Computed values

With PBE+D3(BJ), we obtain for Zr2TiSnS8 [P2/m] (-0.75% uniaxial strain along [100]) a d_max from Ti to its first coordination shell of 2.462 Å and an average Poisson strain of 0.164 %.